r2SCAN+rVV10 gives matlockite-type barium fluorobromide (#129) a highest phonon frequency ω_max of 328 cm-1, a zone-center wavenumber ν_LO of the highest longitudinal mode of 328 cm-1, an average phonon frequency ⟨ω⟩ of 140 cm-1, a first-moment Debye temperature of 269 K, a width of the largest phonon bandgap of 46 cm-1 and a vibrational zero-point energy of 26.1 meV atom⁻¹.
r2SCAN predicts that MnCo2 (#164) has a highest phonon frequency ω_max of 351 cm-1, an average phonon frequency ⟨ω⟩ of 213 cm-1, a first-moment Debye temperature of 408 K, a width of the largest phonon bandgap of 0 cm-1, a vibrational zero-point energy of 39.6 meV atom⁻¹ and an isochoric specific heat capacity (298 K) of 0.395 J g⁻¹ K⁻¹.
r2SCAN gives Tb2TiO5 (#62) a highest phonon frequency ω_max of 883 cm-1, a zone-center wavenumber ν_LO of the highest longitudinal mode of 883 cm-1, an average phonon frequency ⟨ω⟩ of 349 cm-1, a first-moment Debye temperature of 669 K, a width of the largest phonon bandgap of 55 cm-1 and a vibrational zero-point energy of 64.9 meV atom⁻¹.
r2SCAN+rVV10 gives RbCaSb (#129) a highest phonon frequency ω_max of 234 cm-1, an average phonon frequency ⟨ω⟩ of 105 cm-1, a first-moment Debye temperature of 201 K, a width of the largest phonon bandgap of 21 cm-1, a vibrational zero-point energy of 19.5 meV atom⁻¹ and an isochoric specific heat capacity (298 K) of 0.294 J g⁻¹ K⁻¹.
r2SCAN+U predicts that MgVO2 (#166) has a highest phonon frequency ω_max of 674 cm-1, an average phonon frequency ⟨ω⟩ of 375 cm-1, a first-moment Debye temperature of 720 K, a width of the largest phonon bandgap of 0 cm-1, a vibrational zero-point energy of 69.8 meV atom⁻¹ and an isochoric specific heat capacity (298 K) of 0.705 J g⁻¹ K⁻¹.
r2SCAN+U predicts that MnGaIrO6 (#15) (remark: may be too low, without LO-TO splitting) has a highest phonon frequency ω_max of 694 cm-1.
r2SCAN predicts that melilite-type Y2Be2SiO7 has a highest phonon frequency ω_max of 1104 cm-1, a zone-center wavenumber ν_LO of the highest longitudinal mode of 1101 cm-1, an average phonon frequency ⟨ω⟩ of 486 cm-1, a first-moment Debye temperature of 932 K, a width of the largest phonon bandgap of 57 cm-1 and a vibrational zero-point energy of 90.3 meV atom⁻¹.
r2SCAN+rVV10 predicts that Ba2ScGaS5 (#36) has a highest phonon frequency ω_max of 397 cm-1, a zone-center wavenumber ν_LO of the highest longitudinal mode of 397 cm-1, an average phonon frequency ⟨ω⟩ of 189 cm-1, a first-moment Debye temperature of 362 K, a width of the largest phonon bandgap of 0 cm-1 and a vibrational zero-point energy of 35.1 meV atom⁻¹.
r2SCAN predicts that morinite (NaCa2Al2(PO4)2(OH)F4·2H2O) has a highest phonon frequency ω_max of 3490 cm-1, a zone-center wavenumber ν_LO of the highest longitudinal mode of 3490 cm-1, an average phonon frequency ⟨ω⟩ of 673 cm-1, a first-moment Debye temperature of 1290 K, a width of the largest phonon bandgap of 1187 cm-1 and a vibrational zero-point energy of 125.1 meV atom⁻¹.
r2SCAN gives Cu2AlSe2S (#9) a highest phonon frequency ω_max of 408 cm-1, an average phonon frequency ⟨ω⟩ of 194 cm-1, a first-moment Debye temperature of 372 K, a width of the largest phonon bandgap of 74 cm-1, a vibrational zero-point energy of 36.1 meV atom⁻¹ and an isochoric specific heat capacity (298 K) of 0.398 J g⁻¹ K⁻¹.